- AlBPSb (No. 160): rev-vdW-DF2 unit cell volume (hexagonal axes) 223.3 Å³, number of formula units Z 3
- Sn3S2Se (No. 139): SevenNet-0 (machine-learned potential) conventional cell volume (Z = 2) 311.7 Å³
- zirconium niobium fluoride ZrNbF6 (No. 225): SevenNet-0 (machine-learned potential) unit-cell volume (32 atoms) 613.3 Å³
- scheelite YNbO4: BEEF-vdW unit cell volume (24 atoms) 307.9 Å³